Crystal  Space group  Method  Result  experimental value
Sr3(SH)4S  P-3m1  r2SCAN+rVV10  E_above_hull 57 meV/atom; cohesive energy 3.83 eV per atom; ρ<sub>calc</sub> 2.60 g/cm3  -
NaLi3Pa2Se6  C2/m  r2SCAN  E_above_hull 42 meV/atom; cohesive energy 4.34 eV per atom; ρ<sub>calc</sub> 5.60 g/cm3; spin-orbit-corrected formation energy per atom -1.529 eV per atom  -
K<sub>3</sub>PaNp<sub>2</sub>O<sub>9</sub>  C2  r2SCAN+U  E_above_hull 24 meV/atom; ρ<sub>calc</sub> 6.65 g/cm3  -
rhombohedral Cs4RbK3I8  R-3m  r2SCAN+rVV10  E_above_hull 27 meV/atom; cohesive energy 2.87 eV per atom; ρ<sub>calc</sub> 3.62 g/cm3; spin-orbit-corrected formation energy per atom -1.709 eV per atom  -
CaLaGa<sub>3</sub>O<sub>7</sub>  Cmm2  r2SCAN  E_above_hull 2 meV/atom; cohesive energy 5.54 eV per atom; ρ<sub>calc</sub> 4.99 g/cm3  -
GdBiTe3  R3m  r2SCAN+rVV10  E_above_hull 30 meV/atom; cohesive energy 3.80 eV per atom; ρ<sub>calc</sub> 7.13 g/cm3; spin-orbit-corrected formation energy per atom -0.888 eV per atom  -
Ra<sub>3</sub>MnNb<sub>2</sub>O<sub>9</sub>  P-3m1  r2SCAN+U  E_above_hull 0.0 meV/atom; ρ<sub>calc</sub> 8.05 g/cm3; spin-orbit-corrected formation energy per atom -3.077 eV per atom  -
Cs<sub>2</sub>MnF<sub>6</sub>  Fm-3m  r2SCAN+U  E_above_hull 0.0 meV/atom; ρ<sub>calc</sub> 4.03 g/cm3  density = 4.068 g/cm³ (K2PtCl6 type, X-ray density)
RbYF<sub>4</sub>  Cmcm  r2SCAN  E_above_hull 71 meV/atom; cohesive energy 5.33 eV per atom; ρ<sub>calc</sub> 3.41 g/cm3  -
RbAlF<sub>4</sub>  P4/mbm  r2SCAN  E_above_hull 0.0 meV/atom; cohesive energy 4.96 eV per atom; ρ<sub>calc</sub> 3.81 g/cm3  -
PaPuO<sub>4</sub>  R-3m  r2SCAN+U  E_above_hull 0.0 meV/atom; ρ<sub>calc</sub> 10.92 g/cm3  -
Fr<sub>2</sub>NbBr<sub>5</sub>Cl  I4mm  r2SCAN+rVV10  E_above_hull 1 meV/atom; ρ<sub>calc</sub> 5.18 g/cm3; spin-orbit-corrected formation energy per atom -1.641 eV per atom  -